| Crystal | Space group | Case | Functional | Result |
|---|---|---|---|---|
| Mn5Pt | Cmmm, orthorhombic | +1.12% [001]/[100] shear strain | PBEsol+DMFT | Sommerfeld constant 68.82 mJ/(mol K²) |
| Rh3Cu | P4/mmm | - | DFT (r2SCAN) | frequency of the lowest Γ-point optical mode (negative values denote imaginary frequencies) 129.8 cm-1; directionally averaged linear coefficient of thermal expansion (CTE) at 300 K 9.191 10⁻⁶/K; heat-capacity-weighted average of the mode Grüneisen parameters at 300 K 2.179; molar heat capacity at constant pressure and 300 K 98.60 J/(mol K); entropy (298.15 K) 127.20 J/(mol K) |
| pyrochlore Ho2Ti2O7 | - | - | DFT (r2SCAN) | heat capacity at constant volume (50 K) 44 J/(mol K); heat capacity at constant volume (100 K) 94 J/(mol K); heat capacity at constant volume (200 K) 172 J/(mol K); heat capacity at constant volume (298 K) 213 J/(mol K); heat capacity at constant volume (600 K) 255 J/(mol K); heat capacity at constant volume (1000 K) 267 J/(mol K) |
| Ca4AuIn | P2_1/m, monoclinic | - | DFT (r2SCAN) | E_hull 68 meV atom⁻¹; atomisation energy per atom 2.87 eV atom⁻¹; electronic density of states at the Fermi level N(EF) 0.67 per eV per atom; bare Sommerfeld coefficient 9.48 mJ/(mol K²); theoretical density 4.23 g cm⁻³; formation energy with SOC -0.516 eV atom⁻¹ |
| Hf4BiAsP2 | P-6m2, hexagonal | - | DFT (r2SCAN) | E_hull 6 meV atom⁻¹; atomisation energy per atom 5.80 eV atom⁻¹; electronic density of states at the Fermi level N(EF) 0.21 per eV per atom; bare Sommerfeld coefficient 3.92 mJ/(mol K²); theoretical density 11.03 g cm⁻³; formation energy with SOC -1.123 eV atom⁻¹ |
| Cu3InO6 | R-3, rhombohedral | - | r2SCAN, harmonic, at constant volume | r²SCAN-calculated harmonic lattice heat capacity Cv at 298 K 190 J/(mol K) |
| Ni2PdGe2 | Immm | - | DFT (r2SCAN) | E_hull 107 meV atom⁻¹; atomisation energy per atom 4.49 eV atom⁻¹; electronic density of states at the Fermi level N(EF) 0.41 per eV per atom; bare Sommerfeld coefficient 4.80 mJ/(mol K²); theoretical density 9.08 g cm⁻³ |
| La2Pt3In5 | Cmc2_1, orthorhombic | - | DFT (r2SCAN) | E_hull 0.0 meV atom⁻¹; atomisation energy per atom 4.58 eV atom⁻¹; electronic density of states at the Fermi level N(EF) 0.56 per eV per atom; bare Sommerfeld coefficient 13.1 mJ/(mol K²); theoretical density 10.45 g cm⁻³; formation energy with SOC -0.878 eV atom⁻¹ |
| Ag9In4 with 3 of 16 In atoms replaced by Ga | - | - | DFT (r2SCAN) | volume change vs. the unreacted elements -5.99 %; heat of formation -0.0457 eV/atom; E_hull (compound itself excluded from the hull) 0.0018 eV/atom |
| Y3Ni2Rh4 | P-1, triclinic | - | DFT (r2SCAN) | E_hull 12 meV atom⁻¹; atomisation energy per atom 5.49 eV atom⁻¹; electronic density of states at the Fermi level N(EF) 0.72 per eV per atom; bare Sommerfeld coefficient 15.21 mJ/(mol K²); theoretical density 8.78 g cm⁻³ |
| Ba4Ti3O10 | Fmm2, orthorhombic | - | r2SCAN+rVV10, harmonic | band-edge frequency ratio f_upper/f_lower of the first phononic bandgap calculated with r2SCAN (1 if no gap exists) 1.04; r2SCAN ZPE 56.6 meV atom⁻¹; r2SCAN phonon entropy Sph(298 K) 379 J/(mol K) |
| MgNi3F8 | R-3m, rhombohedral | - | r2SCAN+U+rVV10 | heat capacity at constant volume (50 K) 31 J/(mol K); heat capacity at constant volume (100 K) 94 J/(mol K); heat capacity at constant volume (200 K) 200 J/(mol K); heat capacity at constant volume (298 K) 246 J/(mol K); heat capacity at constant volume (600 K) 284 J/(mol K); heat capacity at constant volume (1000 K) 294 J/(mol K) |